crystal & symmetry & case & lab value & theory & remark & result \\
\hline
magnesite (magnesium carbonate) & R-3c & (10-14) face & - & r2SCAN+rVV10 & - & VBM depth below vacuum 7.11 eV \\
Y$_2$Cu$_4$InGe$_3$ & P-4m2 & - & - & r2SCAN & - & bulk modulus K 103 GPa \\
Mg$_3$Ir$_2$Ga$_9$ & Immm & - & - & r2SCAN & - & wavelength at the reflectance minimum 480 nm; minimum reflectance of the dip 57 % \\
NdCdPO & R-3m & - & - & r2SCAN shifted to the HSE06 gap & 4f levels left out & computed optical absorption onset relative to E$_g$ 0.79 eV; direct absorption edge (α = 10 μm⁻¹) 3.03 eV; absorption coefficient at 589 nm from direct transitions 0.19 per μm; maximum theoretical PV efficiency for a 0.5-micrometer-thick absorber (direct absorption only) 8.4 % \\
ordered Mg$_{0.5}$Zn$_{0.5}$Se (10-10) & P3m1 & outermost layer MgSe, subsurface ZnSe, from the bulk band edges & - & r2SCAN+rVV10 & - & VBM depth below vacuum 5.89 eV \\
CaSi contact on Si(001), with interfacial Bi & - & - & - & r2SCAN with HSE06 band edges & this method failed its lab check & Schottky barrier to the conduction band 0.32 eV; Schottky barrier to the valence band 0.80 eV \\
RbNa2AsO4 & I-42m & - & - & r2SCAN & - & shortest As–O distance 1.70 Å; shortest Na–O distance 2.32 Å; shortest Rb–O distance 2.87 Å \\
LaTiNi$_2$Ge$_2$ & P-3m1 & biaxial ε$_∥$ = +1%, (0001) plane & - & PBEsol & - & DOS within ~0.2 eV of E$_F$ 0.670 states/eV per atom; E$_{strained}$ − E$_{unstrained}$ 2.565 meV per atom; average in-plane stress (σ$_{xx}$ + σ$_{yy}$)/2 (tensile > 0) 2.707 GPa \\
PrCr$_4$Al$_8$ & I4/mmm & - & - & r2SCAN & - & ρλ product along the least favorable axis 58.3 ×10⁻¹⁶ Ω m² \\
Ga2TeS2 & Cc & - & - & r2SCAN+rVV10 & - & formation enthalpy -0.64 eV atom⁻¹ \\
Zr2BBi & P63/mmc & - & - & r2SCAN & - & zz component of the Zr electric-field-gradient tensor in its principal axis system 2.37 ×10²¹ V/m²; zirconium electric field gradient (EFG) asymmetry parameter 0.00; absolute value of the nuclear quadrupole coupling constant of zirconium 10.1 MHz; highest pure quadrupole resonance frequency of zirconium 3.03 MHz; zz component of the B electric-field-gradient tensor in its principal axis system 0.01 ×10²¹ V/m²; zz component of the Bi electric-field-gradient tensor in its principal axis system -68.2 ×10²¹ V/m² \\
W$_3$SeF$_{16}$ & P1 & neutral tungsten vacancy & - & r2SCAN & - & net magnetic moment of the vacancy supercell relative to the pristine supercell 0.00 μB \\
YZr2N3 & I4/mmm & - & - & r2SCAN & - & shortest Zr–N distance 2.25 Å; shortest Y–N distance 2.34 Å \\
LiMn$_3$S$_6$ & C2/m & - & - & r2SCAN & - & average net Bader charge per Li atom 0.90 e; average net Bader charge per Mn atom 1.36 e; average net Bader charge per S atom -0.83 e \\
AcNpHfO$_6$ & P-31c & - & - & r2SCAN+U & - & unsigned on-site spin magnetic moment (Np, w/ SOC) 1.71 μB; total spin magnetic moment with spin-orbit coupling 1.89 μB per formula unit \\
FeIr$_2$Pd (11-20) & R3m & film thickness 6.7 Å & - & HSE06 & - & total magnetic moment per atom 0.84 Bohr magnetons per atom \\
YRhGe (001) & Pnma & outermost layer Y, subsurface Ge & - & r2SCAN & - & E$_{vac}$ − E$_F$ 2.69 eV \\
Mn$_{14}$RuCo & P4/mmm & - & - & MACE-MPA-0 (machine-learned potential) & - & lowest ω$_{opt}$(Γ) (< 0 if imaginary) -31.13 1/cm \\
LuLaO$_2$ & R-3m & neutral oxygen vacancy, 28-atom cell, chemical potentials of the pure elements & - & MACE-MPA-0 (machine-learned potential) & - & energy of formation 6.23 eV \\
Mg$_4$IrPtSi$_2$ & P-6m2 & keeping the Mg$_4$IrPtAl$_2$ lattice & - & r2SCAN & doubtful & 300 K lattice-scattering resistivity along c 456.8 micro-ohm cm \\
Mg3HfZn4 & I4/mmm & - & - & r2SCAN & metallic, and in good metals electrons carry most of the heat & K/G 1.87; longitudinal sound velocity v$_L$ 4.40 km/s; shear wave velocity 2.46 km/s; mean sound speed 2.73 km/s; T$_D$ 315 K; minimum lattice contribution to the thermal conductivity 0.77 W m-1 K-1 \\
Re$_3$CoOs & Cmcm & - & - & r2SCAN & - & total magnetic moment per atom 0.00 Bohr magnetons per atom \\
Co3Pt5 & P4/mmm & - & - & r2SCAN & - & thermal expansion coefficient along the a axis at 300 K 10.5 ×10⁻⁶ K⁻¹; linear thermal expansion coefficient α$_b$ at 300 K 10.5 ×10⁻⁶ K⁻¹; axial thermal expansivity α$_c$ at 300 K 11.8 ×10⁻⁶ K⁻¹ \\
LaRhSi & P213 & - & band gap 0 eV (cubic, a metal, no gap) & r2SCAN & - & computed electronic band gap 0.00 eV \\
Mg$_6$Pd$_2$Al & P-3m1 & - & - & r2SCAN+SOC & - & DOS within ~0.2 eV of E$_F$ 0.257 states/eV per atom \\
La$_3$NSe$_3$ & P2$_1$/c & - & - & r2SCAN+rVV10 & - & electron DOS effective mass 1.3 mₑ; 300 K effective density of conduction-band states N$_C$ 3.7e+19 cm⁻³; splitting between the lowest and second-lowest conduction bands 0.00 eV; hole effective mass m$_p$* 1.8 mₑ; m$_{dh}$* 3.8 mₑ; valence-band effective DOS at 300 K 1.9e+20 cm⁻³ \\
Fm-3m Al(110) on F-43m BeS(110) & - & - & - & r2SCAN+rVV10 & - & closest atomic contact across the interface 2.46 Å; interfacial dipole energy 0.0591 eV \\
ScNi2 & Fd-3m & - & - & r2SCAN & - & vibrational free energy F$_{vib}$ at T = 50 K 35 meV per atom; vibrational free energy F$_{vib}$ at T = 100 K 33 meV per atom; vibrational free energy F$_{vib}$ at T = 200 K 17 meV per atom; vibrational free energy F$_{vib}$ at T = 298 K -8 meV per atom; vibrational free energy F$_{vib}$ at T = 600 K -130 meV per atom; vibrational free energy F$_{vib}$ at T = 1000 K -350 meV per atom \\
NiSn$_3$F$_9$ & Cc & - & - & r2SCAN+U & - & calculated density 4.58 g/cc \\
Zn$_3$BeSe$_4$ & P-43m & p-type transport & - & HSE06+SOC & - & (PF/τ)_max (600 K, abs(S) ≥ 100 μV/K) 26 ×10¹⁰ W/(m K² s) \\
CsGaSe$_2$ & C2 & neutral selenium vacancy (4-fold site), 32-atom supercell & - & r2SCAN+rVV10 & - & computed largest E$_g$ near the Fermi energy 2.154 eV; computed E$_{LUMO}$ − E$_{HOMO}$ 2.154 eV \\
iron disilicide (FeSi$_2$) & Cmce & absolute temperature 600 K & - & r2SCAN & - & median heat-carrier MFP 22 nm; v$_{median}$ of heat-carrying phonons 4.7 km/s; median τ of heat-carrying phonons 4.4 ps \\